Computed values

Calculations on Si2SnGe (Cc) with PET-OMAD-S (machine-learned potential) yield a conventional cell volume (16 atoms) of 380.5 Å³.
With GGA-PBE, we obtain for hexagonal Gd2Zn6Ge3 (P-62m, hexagonal) a conventional cell volume (Z = 1) of 203.8 Å³ and a volume per atom of 18.53 Å³.
Calculations on Sr3P3N7 (P2/c) with r²SCAN yield a conventional cell volume (Z = 2) of 351.5 Å³.
Calculations on monoclinic ordered GeTe0.2Se0.8 (C2/m, monoclinic) with r²SCAN yield a conventional cell volume of 463.0 Å³ and a number of atoms in the cell of 20.
Calculations on monoclinic Ti2TaAl3 (P2/m, monoclinic) with optB88-vdW yield a conventional cell volume of 98.16 Å³ and a number of atoms in the cell of 6.
With r²SCAN, we obtain for orthorhombic Rh2AgZn3 (Cmmm, orthorhombic) a conventional cell volume of 166.7 Å³ and a number of atoms in the cell of 12.
Calculations on orthorhombic CoGe2 (cobalt digermanide) (Cmce, orthorhombic) with r²SCAN yield a conventional cell volume (Z = 8) of 338.9 Å³.
With r²SCAN, we obtain for orthorhombic Ni3RhZn4 (Pmmm, orthorhombic) a conventional cell volume (8 atoms) of 96.32 Å³ and a volume per atom of 12.04 Å³.
With MACE-MPA-0+D3(BJ) (machine-learned potential), we obtain for ZrTeSe4 (C2/m) a conventional cell volume of 312.6 Å³ and a number of atoms in the cell of 12.
Calculations on EuMn2B6 (Immm) with r²SCAN yield a conventional cell volume (Z = 2) of 168.5 Å³.
Calculations on orthorhombic SrPb (Cmcm, orthorhombic) with r²SCAN yield a conventional cell volume (8 atoms) of 292.5 Å³ and a volume per atom of 36.56 Å³.
With GGA-PBEsol, we obtain for NbWAl6 (C2/m) a conventional cell volume (16 atoms) of 244.7 Å³.
Calculations on SnBiTe3 (R-3) with r²SCAN+D3(BJ) yield a conventional cell volume (hexagonal axes, Z = 6) of 1075 Å³.
With HSEsol, we obtain for orthorhombic Cs2MgSn3Se8 (P2_12_12_1, orthorhombic) a conventional cell volume of 1882 Å³ and a number of formula units Z of 4.
Calculations on rhombohedral ZrVC (R3m, rhombohedral) with GGA-PBE yield a conventional cell volume (hexagonal axes, 9 atoms) of 125.6 Å³.
Calculations on hexagonal ZrAuIn (P6_3mc, hexagonal) with r²SCAN+SOC yield a conventional cell volume of 126.0 Å³ and a number of formula units Z of 2.
Calculations on Ca3N (P-3m1) with r²SCAN yield a conventional cell volume (4 atoms) of 111.7 Å³ and a volume per atom of 27.92 Å³.
Calculations on Cd3ZnTe4 (P-43m) with GGA-PBEsol yield a conventional cell volume of 263.4 Å³ and a number of formula units Z of 1.
Calculations on cubic La2SbSe (Fd-3m, cubic) with GGA-PBEsol yield a conventional cell volume of 1945 Å³, a number of atoms in the cell of 64 and a volume per atom of 30.40 Å³.
With r²SCAN, we obtain for cubic Ba2AlNbO6 (barium aluminum niobate) (Fm-3m, cubic) a conventional cell volume of 507.2 Å³ and a number of formula units Z of 4.
Calculations on orthorhombic MgZn2O3 (Cmc2_1, orthorhombic) with r²SCAN yield a conventional cell volume of 283.4 Å³ and a number of formula units Z of 4.
With r²SCAN, we obtain for orthorhombic Ag2GeS3 (Cmc2_1, orthorhombic) a conventional cell volume (24 atoms) of 536.9 Å³.
With LDA, we obtain for tetragonal SrSiN2 (I-42d, tetragonal) a conventional cell volume (Z = 4) of 202.0 Å³.
With SOGGA, we obtain for tetragonal MnFe2MgN (P4/mmm, tetragonal) a conventional cell volume of 53.18 Å³ and a number of atoms in the cell of 5.
With GGA-PBE, we obtain for rhombohedral WIrB6 (R3m, rhombohedral) a conventional cell volume (hexagonal axes, Z = 3) of 226.1 Å³.
With r²SCAN+U, we obtain for trigonal CdRhPuO6 (P-31c, trigonal) a conventional cell volume of 232.9 Å³, a number of formula units Z of 2 and a volume per atom of 12.94 Å³.
Calculations on AlB2-type TiB2 (P6/mmm) with PET-MAD-S 1.6 (machine-learned potential) yield a conventional cell volume of 25.61 Å³, a number of formula units Z of 1 and a volume per atom of 8.538 Å³.
Calculations on ZnMn2O4 (I41/amd) with r²SCAN+rVV10 yield a conventional cell volume (Z = 4) of 297.9 Å³.
Calculations on monoclinic Au2CuSn3 (C2/m, monoclinic) with PET-MAD-S 1.6 (machine-learned potential) yield a conventional cell volume of 516.3 Å³ and a number of formula units Z of 4.
With revTPSS, we obtain for hexagonal K2ReH9 (potassium nonahydridorhenate) (P-62m, hexagonal) a conventional cell volume of 434.9 Å³ and a number of atoms in the cell of 36.
Calculations on NbRu2Mg (Fm-3m) with r²SCAN-L yield a conventional cell volume (Z = 4) of 244.1 Å³.
With SOGGA, we obtain for Co5GaAl4 (P4/mmm) a conventional cell volume of 112.3 Å³ and a number of atoms in the cell of 10.